Computed values

DFT (r2SCAN) predicts that Sr2AlSi (space group Amm2) has an elastic tensor component C11 of 96.2 GPa, an elastic tensor component C12 of 18.9 GPa, an elastic tensor component C13 of 18.8 GPa, an elastic tensor component C22 of 69.2 GPa, an elastic tensor component C23 of 22.4 GPa and an elastic tensor component C33 of 63.4 GPa.
r2SCAN+U predicts that BCrO4Pb (space group Pnma) has a mean vibrational wavenumber of the Pb sublattice of 92 cm-1, a mean vibrational wavenumber of the Cr sublattice of 324 cm-1, a mean vibrational wavenumber of the B sublattice of 885 cm-1 and a mean vibrational wavenumber of the O sublattice of 500 cm-1.
DFT (r2SCAN) predicts that LaAg2 (space group Cmcm) has an electronic density of states at the Fermi level N(E_F) of 0.56 per eV per atom.
r2SCAN+U gives CrCuO6Pt (space group C2/c) an electronic density of states at the Fermi level N(E_F) of 0.44 per eV per atom.
HSE06 with r2SCAN's spin-orbit shift predicts that a MoTeSe/PtTe2 van der Waals heterostructure has a calculated band gap of PtTe2 of 0.646 eV and a calculated band gap of MoTeSe of 1.59 eV.
DFT (PBEsol) predicts that a neutral Nb vacancy (site 3 of 3) in TaNb2C3 (space group C2/m) (36-atom cell, from the pure elements) has an E_form of 4.72 eV.
HSE06+SOC gives Ag2S5Sr2Zr (space group C2/m) an intrinsic Seebeck coefficient at 900 K with DOS scattering of -113 μV K⁻¹.
HSE06+BSE predicts that Mg3ZnO4 (space group P4/mmm) has a real part of the complex refractive index at 589 nm with excitonic effects of 1.944.